DFT results

monoclinic NiPt₂Se₆ (C2/m), n-type carriers by HSE06 with spin–orbit coupling -> Seebeck coefficient at 300 K (doping 1e+18 per cm³) -190 μV/K, Seebeck coefficient at 300 K (doping 1e+19 per cm³) -302 μV/K, Seebeck coefficient at 300 K (doping 1e+20 per cm³) -186 μV/K, Seebeck coefficient at 300 K (doping 1e+21 per cm³) -58 μV/K
half-Heusler ScPdBi, n-type carriers by r²SCAN with spin–orbit coupling (remark: The undoped crystal's own electrons and holes change the coefficient by 10 μV/K or more up to 10¹⁹ per cm³ at 300 K, up to 10²⁰ at 600 K and up to 10²⁰ at 900 K, and the second set's often at heavier doping and lower temperature too. Those values, of which some even have their sign reversed, hang on the gap, and on giving electrons and holes the same relaxation time. HSE06 gives these bands a gap of 0.24 eV) -> Seebeck coefficient at 300 K (doping 1e+18 per cm³) -21 μV/K, Seebeck coefficient at 300 K (doping 1e+19 per cm³) -367 μV/K, Seebeck coefficient at 300 K (doping 1e+20 per cm³) -232 μV/K, Seebeck coefficient at 300 K (doping 1e+21 per cm³) -69 μV/K
Yb2CdSb2 (Cmc21), electrons by r²SCAN with spin–orbit coupling (remark: The undoped crystal's own electrons and holes change the coefficient by 10 μV/K or more up to 10²⁰ per cm³ at 300 K, up to 10²¹ at 600 K and up to 10²¹ at 900 K, and the second set's often at heavier doping and lower temperature too. Those values hang on the overlap, and on giving electrons and holes the same relaxation time. r2SCAN can close a real gap. HSE06 gives these bands no gap) -> Seebeck coefficient at 300 K (doping 1e+18 per cm³) -66 μV/K, Seebeck coefficient at 300 K (doping 1e+19 per cm³) -66 μV/K, Seebeck coefficient at 300 K (doping 1e+20 per cm³) -64 μV/K, Seebeck coefficient at 300 K (doping 1e+21 per cm³) -38 μV/K
orthorhombic Rb₂O₂H₂SeCl₄ (Cmc2₁), free holes by HSE06 with spin–orbit coupling -> Seebeck coefficient at 300 K (doping 1e+18 per cm³) 600 μV/K, Seebeck coefficient at 300 K (doping 1e+19 per cm³) 403 μV/K, Seebeck coefficient at 300 K (doping 1e+20 per cm³) 215 μV/K, Seebeck coefficient at 300 K (doping 1e+21 per cm³) 76 μV/K
cubic CaMgNiH₄ (P2₁3), n-type carriers by HSE06 with spin–orbit coupling -> Seebeck coefficient at 300 K (doping 1e+18 per cm³) -699 μV/K, Seebeck coefficient at 300 K (doping 1e+19 per cm³) -501 μV/K, Seebeck coefficient at 300 K (doping 1e+20 per cm³) -304 μV/K, Seebeck coefficient at 300 K (doping 1e+21 per cm³) -122 μV/K
Y2SiO4(CO3) (P-1), electrons by r²SCAN with spin–orbit coupling -> Seebeck coefficient at 300 K (doping 1e+18 per cm³) -747 μV/K, Seebeck coefficient at 300 K (doping 1e+19 per cm³) -549 μV/K, Seebeck coefficient at 300 K (doping 1e+20 per cm³) -351 μV/K, Seebeck coefficient at 300 K (doping 1e+21 per cm³) -153 μV/K
rock-salt baria (Fm3̄m), free holes by HSE06 with spin–orbit coupling -> Seebeck coefficient at 300 K (doping 1e+18 per cm³) 650 μV/K, Seebeck coefficient at 300 K (doping 1e+19 per cm³) 453 μV/K, Seebeck coefficient at 300 K (doping 1e+20 per cm³) 261 μV/K, Seebeck coefficient at 300 K (doping 1e+21 per cm³) 106 μV/K
LiYW2O8 (P2/c), holes by r²SCAN with spin–orbit coupling -> Seebeck coefficient at 300 K (doping 1e+18 per cm³) 666 μV/K, Seebeck coefficient at 300 K (doping 1e+19 per cm³) 468 μV/K, Seebeck coefficient at 300 K (doping 1e+20 per cm³) 274 μV/K, Seebeck coefficient at 300 K (doping 1e+21 per cm³) 108 μV/K
orthorhombic ruthenium diboride (Pmmn), free holes by HSE06 with spin–orbit coupling -> Seebeck coefficient at 300 K (doping 1e+18 per cm³) 1 μV/K, Seebeck coefficient at 300 K (doping 1e+19 per cm³) 1 μV/K, Seebeck coefficient at 300 K (doping 1e+20 per cm³) 1 μV/K, Seebeck coefficient at 300 K (doping 1e+21 per cm³) 1 μV/K
orthorhombic HfNiSi (Pnma), free holes by HSE06 with spin–orbit coupling -> Seebeck coefficient at 300 K (doping 1e+18 per cm³) -30 μV/K, Seebeck coefficient at 300 K (doping 1e+19 per cm³) -30 μV/K, Seebeck coefficient at 300 K (doping 1e+20 per cm³) -22 μV/K, Seebeck coefficient at 300 K (doping 1e+21 per cm³) 28 μV/K
monoclinic zinc molybdenum oxide (C2/c), n-type carriers by HSE06 with spin–orbit coupling -> Seebeck coefficient at 300 K (doping 1e+18 per cm³) -656 μV/K, Seebeck coefficient at 300 K (doping 1e+19 per cm³) -458 μV/K, Seebeck coefficient at 300 K (doping 1e+20 per cm³) -263 μV/K, Seebeck coefficient at 300 K (doping 1e+21 per cm³) -93 μV/K
triclinic La₄Zr₃O₁₂ (P1̄), n-type carriers by HSE06 with spin–orbit coupling -> Seebeck coefficient at 300 K (doping 1e+18 per cm³) -610 μV/K, Seebeck coefficient at 300 K (doping 1e+19 per cm³) -412 μV/K, Seebeck coefficient at 300 K (doping 1e+20 per cm³) -217 μV/K, Seebeck coefficient at 300 K (doping 1e+21 per cm³) -58 μV/K
tri-alpha-PbO2-type zinc tantalate, free holes by HSE06 with spin–orbit coupling -> Seebeck coefficient at 300 K (doping 1e+18 per cm³) 688 μV/K, Seebeck coefficient at 300 K (doping 1e+19 per cm³) 490 μV/K, Seebeck coefficient at 300 K (doping 1e+20 per cm³) 299 μV/K, Seebeck coefficient at 300 K (doping 1e+21 per cm³) 141 μV/K
triclinic niobium trisulphide, free holes by r²SCAN with spin–orbit coupling (remark: The undoped crystal's own electrons and holes change the coefficient by 10 μV/K or more up to 10¹⁹ per cm³ at 600 K and up to 10²⁰ at 900 K, and the second set's often at heavier doping and lower temperature too. Those values, of which some even have their sign reversed, hang on the gap, and on giving electrons and holes the same relaxation time. r2SCAN usually makes a gap too narrow. HSE06 gives these bands a gap of 1.09 eV) -> Seebeck coefficient at 300 K (doping 1e+18 per cm³) 682 μV/K, Seebeck coefficient at 300 K (doping 1e+19 per cm³) 484 μV/K, Seebeck coefficient at 300 K (doping 1e+20 per cm³) 287 μV/K, Seebeck coefficient at 300 K (doping 1e+21 per cm³) 102 μV/K
BaTe (Pm-3m), holes by HSE06 with spin–orbit coupling -> Seebeck coefficient at 300 K (doping 1e+18 per cm³) 473 μV/K, Seebeck coefficient at 300 K (doping 1e+19 per cm³) 279 μV/K, Seebeck coefficient at 300 K (doping 1e+20 per cm³) 119 μV/K, Seebeck coefficient at 300 K (doping 1e+21 per cm³) 43 μV/K
triclinic Sr₃Ga₄O₉ (P1̄), free holes by HSE06 with spin–orbit coupling (remark: The holes are so heavy that they may hop rather than move in bands, which the calculation assumes) -> Seebeck coefficient at 300 K (doping 1e+18 per cm³) 726 μV/K, Seebeck coefficient at 300 K (doping 1e+19 per cm³) 528 μV/K, Seebeck coefficient at 300 K (doping 1e+20 per cm³) 328 μV/K, Seebeck coefficient at 300 K (doping 1e+21 per cm³) 120 μV/K
MgGa2SnN4 (I-42m), holes by r²SCAN with spin–orbit coupling -> Seebeck coefficient at 300 K (doping 1e+18 per cm³) 649 μV/K, Seebeck coefficient at 300 K (doping 1e+19 per cm³) 451 μV/K, Seebeck coefficient at 300 K (doping 1e+20 per cm³) 261 μV/K, Seebeck coefficient at 300 K (doping 1e+21 per cm³) 102 μV/K
orthorhombic KSc₂F₇ (Cmmm), n-type carriers by HSE06 with spin–orbit coupling -> Seebeck coefficient at 300 K (doping 1e+18 per cm³) -634 μV/K, Seebeck coefficient at 300 K (doping 1e+19 per cm³) -437 μV/K, Seebeck coefficient at 300 K (doping 1e+20 per cm³) -244 μV/K, Seebeck coefficient at 300 K (doping 1e+21 per cm³) -88 μV/K
Ag3ZrF7 (Cm), electrons by HSE06 with spin–orbit coupling -> Seebeck coefficient at 300 K (doping 1e+18 per cm³) -447 μV/K, Seebeck coefficient at 300 K (doping 1e+19 per cm³) -253 μV/K, Seebeck coefficient at 300 K (doping 1e+20 per cm³) -92 μV/K, Seebeck coefficient at 300 K (doping 1e+21 per cm³) -22 μV/K
MgAl2Si6O16 (P1), holes by r²SCAN with spin–orbit coupling (remark: The holes are so heavy that they may hop rather than move in bands, which the calculation assumes) -> Seebeck coefficient at 300 K (doping 1e+18 per cm³) 709 μV/K, Seebeck coefficient at 300 K (doping 1e+19 per cm³) 511 μV/K, Seebeck coefficient at 300 K (doping 1e+20 per cm³) 313 μV/K, Seebeck coefficient at 300 K (doping 1e+21 per cm³) 119 μV/K
monoclinic tricalcium dinitride (C2/m), free holes by r²SCAN with spin–orbit coupling -> Seebeck coefficient at 300 K (doping 1e+18 per cm³) 597 μV/K, Seebeck coefficient at 300 K (doping 1e+19 per cm³) 399 μV/K
tetragonal TiSnO₄ (I4̄m2), n-type carriers by r²SCAN with spin–orbit coupling -> Seebeck coefficient at 300 K (doping 1e+18 per cm³) -605 μV/K, Seebeck coefficient at 300 K (doping 1e+19 per cm³) -407 μV/K, Seebeck coefficient at 300 K (doping 1e+20 per cm³) -209 μV/K, Seebeck coefficient at 300 K (doping 1e+21 per cm³) -43 μV/K
tetragonal SrTiN₂ (P4/nmm), n-type carriers by r²SCAN with spin–orbit coupling (remark: The undoped crystal's own electrons and holes change the coefficient by 10 μV/K or more up to 10¹⁸ per cm³ at 900 K, and the second set's often at heavier doping and lower temperature too. Those values hang on the gap, and on giving electrons and holes the same relaxation time. r2SCAN usually makes a gap too narrow. HSE06 gives these bands a gap of 1.94 eV) -> Seebeck coefficient at 300 K (doping 1e+18 per cm³) -463 μV/K, Seebeck coefficient at 300 K (doping 1e+19 per cm³) -265 μV/K, Seebeck coefficient at 300 K (doping 1e+20 per cm³) -80 μV/K
monoclinic Mg₅ZnO₆ (C2/m), free holes by r²SCAN with spin–orbit coupling -> Seebeck coefficient at 300 K (doping 1e+18 per cm³) 585 μV/K, Seebeck coefficient at 300 K (doping 1e+19 per cm³) 388 μV/K, Seebeck coefficient at 300 K (doping 1e+20 per cm³) 200 μV/K, Seebeck coefficient at 300 K (doping 1e+21 per cm³) 76 μV/K
tetragonal Cs₃Mg₂Cl₇ (I4/mmm), free holes by HSE06 with spin–orbit coupling (remark: The holes are so heavy that they may hop rather than move in bands, which the calculation assumes) -> Seebeck coefficient at 300 K (doping 1e+18 per cm³) 780 μV/K, Seebeck coefficient at 300 K (doping 1e+19 per cm³) 581 μV/K, Seebeck coefficient at 300 K (doping 1e+20 per cm³) 383 μV/K, Seebeck coefficient at 300 K (doping 1e+21 per cm³) 181 μV/K
rhombohedral CdGa₄As₄Se (R3m), n-type carriers by HSE06 with spin–orbit coupling -> Seebeck coefficient at 300 K (doping 1e+18 per cm³) -157 μV/K, Seebeck coefficient at 300 K (doping 1e+19 per cm³) -47 μV/K
MgP2 (Cmce), holes by r²SCAN with spin–orbit coupling (remark: The undoped crystal's own electrons and holes change the coefficient by 10 μV/K or more up to 10¹⁸ per cm³ at 900 K, and the second set's often at heavier doping and lower temperature too. Those values hang on the gap, and on giving electrons and holes the same relaxation time. r2SCAN usually makes a gap too narrow. HSE06 gives these bands a gap of 1.30 eV) -> Seebeck coefficient at 300 K (doping 1e+18 per cm³) 477 μV/K, Seebeck coefficient at 300 K (doping 1e+19 per cm³) 282 μV/K, Seebeck coefficient at 300 K (doping 1e+20 per cm³) 114 μV/K
triclinic C₁₄H₈Ag₂N₈ (P1̄), free holes by r²SCAN with spin–orbit coupling -> Seebeck coefficient at 300 K (doping 1e+18 per cm³) 702 μV/K, Seebeck coefficient at 300 K (doping 1e+19 per cm³) 504 μV/K, Seebeck coefficient at 300 K (doping 1e+20 per cm³) 307 μV/K, Seebeck coefficient at 300 K (doping 1e+21 per cm³) 119 μV/K
tetragonal Cu₂InAlSe₄ (I4̄), free holes by HSE06 with spin–orbit coupling -> Seebeck coefficient at 300 K (doping 1e+18 per cm³) 538 μV/K, Seebeck coefficient at 300 K (doping 1e+19 per cm³) 343 μV/K, Seebeck coefficient at 300 K (doping 1e+20 per cm³) 168 μV/K, Seebeck coefficient at 300 K (doping 1e+21 per cm³) 69 μV/K
cubic cesium magnesium ferrocyanide (Fm3̄m), free holes by r²SCAN with spin–orbit coupling -> Seebeck coefficient at 300 K (doping 1e+18 per cm³) 756 μV/K, Seebeck coefficient at 300 K (doping 1e+19 per cm³) 558 μV/K, Seebeck coefficient at 300 K (doping 1e+20 per cm³) 360 μV/K, Seebeck coefficient at 300 K (doping 1e+21 per cm³) 167 μV/K
monoclinic Nb₂NiSe₂S₄ (C2/m), free holes by r²SCAN with spin–orbit coupling (remark: The undoped crystal's own electrons and holes change the coefficient by 10 μV/K or more up to 10²¹ per cm³ at 300 K, up to 10²¹ at 600 K and up to 10²¹ at 900 K, and the second set's often at heavier doping and lower temperature too. Those values, of which some even have their sign reversed, hang on the overlap, and on giving electrons and holes the same relaxation time. r2SCAN can close a real gap. HSE06 gives these bands no gap) -> Seebeck coefficient at 300 K (doping 1e+18 per cm³) -5 μV/K, Seebeck coefficient at 300 K (doping 1e+19 per cm³) -5 μV/K, Seebeck coefficient at 300 K (doping 1e+20 per cm³) -6 μV/K, Seebeck coefficient at 300 K (doping 1e+21 per cm³) -23 μV/K
cubic neodymium(III) nitride (Fm3̄m), free holes by HSE06 hybrid DFT -> Seebeck coefficient at 300 K (doping 1e+18 per cm³) 519 μV/K, Seebeck coefficient at 300 K (doping 1e+19 per cm³) 324 μV/K, Seebeck coefficient at 300 K (doping 1e+20 per cm³) 153 μV/K, Seebeck coefficient at 300 K (doping 1e+21 per cm³) 73 μV/K